Simulation summary

Within SOGGA, monoclinic CsRbNa2Zn2S4 (C2, no. 5) is found to have a unit cell volume of 504.0 Å³, a number of formula units Z of 2 and a volume per atom of 25.20 Å³.

Within MACE-MPA-0 (machine-learned potential), CoNi2Al8 (P-1) is found to have a volume of the unit cell of 165.6 Å³ and a number of formula units Z of 1.

Within LDA, tetragonal Ti2PdRhZn2In2 (P-4m2, no. 115) is found to have a unit cell volume (8 atoms) of 122.4 Å³ and a volume per atom of 15.31 Å³.

hexagonal TiVGaC (P-6m2, no. 187) was studied in r2SCAN, where its volume of the conventional unit cell equals 100.6 Å³ and its number of atoms in the cell equals 8.

Zr(HPO3)2 (P-3m1) was studied in r2SCAN+rVV10, where its unit-cell volume equals 135.5 Å³, its number of atoms in the cell equals 11 and its volume per atom equals 12.32 Å³.

Within rVV10, α-MgCl2 (R-3m, no. 166) is found to have a unit cell volume (hexagonal axes) of 201.7 Å³, a number of atoms in the cell of 9 and a volume per atom of 22.41 Å³.

triclinic Gd10Lu3Sc3O24 (P-1, no. 2) was studied in r2SCAN, where its unit cell volume (Z = 1) equals 584.8 Å³.

Within PBE, monoclinic Ga5AlSbAs5 (P2, no. 3) is found to have a conventional cell volume (Z = 1) of 296.3 Å³.

orthorhombic Ti3Al (Fmmm, no. 69) was studied in LDA, where its unit cell volume equals 249.5 Å³ and its number of formula units Z equals 4.

zinc-blende MgTe was studied in PET-MAD-S 1.6 (machine-learned potential), where its unit cell volume (8 atoms) equals 269.7 Å³.

Cs3SbS2F4 (P1) was studied in r2SCAN, where its unit cell volume (Z = 2) equals 554.0 Å³.

Within PET-MAD-S 1.6 (machine-learned potential), orthorhombic TiSi (Cmmm, no. 65) is found to have a unit cell volume (4 atoms) of 58.08 Å³.

Ga3PAsSb (Imm2) was studied in rev-vdW-DF2, where its cell volume V (Z = 2) equals 297.6 Å³.

Within r2SCAN, TaNb3V (C2/m) is found to have a unit cell volume (Z = 4) of 347.4 Å³.

Within r2SCAN, trigonal Sn7SiC4 (P3m1, no. 156) is found to have a conventional cell volume of 262.2 Å³, a number of formula units Z of 1 and a volume per atom of 21.85 Å³.

Within r2SCAN, RuB2 (Pmmn) is found to have a unit cell volume (6 atoms) of 53.78 Å³ and a volume per atom of 8.963 Å³.

Within PBEsol, Na3PSe3S (R3m) is found to have a conventional cell volume (hexagonal axes, 24 atoms) of 554.6 Å³.

Within CHGNet 0.3.0 (machine-learned potential), wolframite-type ScNbO4 (P2/c, no. 13) is found to have a cell volume V (Z = 2) of 145.0 Å³.

Within PET-MAD-S 1.6 (machine-learned potential), AlPb3 (Pm-3m) is found to have a unit cell volume (4 atoms) of 115.0 Å³ and a volume per atom of 28.75 Å³.

Within HSE06, rhombohedral CsIF6 (R-3, no. 148) is found to have a unit cell volume (hexagonal axes, Z = 3) of 501.5 Å³ and a volume per atom of 20.90 Å³.

Within r2SCAN+rVV10, trigonal Rb2OsF6 (P-3m1, no. 164) is found to have a unit cell volume (9 atoms) of 141.8 Å³.

tetragonal CaMgAu2 (P4/mmm, no. 123) was studied in r2SCAN, where its unit cell volume (Z = 1) equals 82.04 Å³.

monoclinic Ag4CuInSn2 (Pm, no. 6) was studied in PET-OMat-S (machine-learned potential), where its volume of the unit cell (Z = 1) equals 160.2 Å³.

trigonal GaAl2N3 (P3m1, no. 156) was studied in PBE, where its cell volume V equals 66.38 Å³ and its number of formula units Z equals 1.

Within r2SCAN, monoclinic Ga4Al2NSb5 (Pm, no. 6) is found to have a cell volume of 309.1 Å³, a number of atoms in the cell of 12 and a volume per atom of 25.76 Å³.

Within PBE, monoclinic MgSO4 (Pc, no. 7) is found to have a unit cell volume of 212.6 Å³ and a number of formula units Z of 2.

Within r2SCAN+rVV10, KInGe4Se10 (I-4) is found to have a unit-cell volume (Z = 2) of 1148 Å³.

Within r2SCAN, tetragonal Cs3CuF5 (P4/mbm, no. 127) is found to have a cell volume of 403.2 Å³, a number of formula units Z of 2 and a volume per atom of 22.40 Å³.

tetragonal AgZn2GaSe4 (I-42m, no. 121) was studied in r2SCAN+rVV10, where its unit cell volume (16 atoms) equals 375.4 Å³.

Within PET-MAD-S 1.6 (machine-learned potential), CsLaAl2Ge2 (Pmm2) is found to have a unit cell volume of 163.1 Å³ and a number of formula units Z of 1.

tetragonal ZrSiTe (P4/nmm, no. 129) was studied in rev-vdW-DF2, where its unit cell volume (Z = 2) equals 130.6 Å³ and its volume per atom equals 21.77 Å³.

Within r2SCAN+rVV10, Rb2CuTaS4 (F222) is found to have a unit cell volume (Z = 8) of 1754 Å³.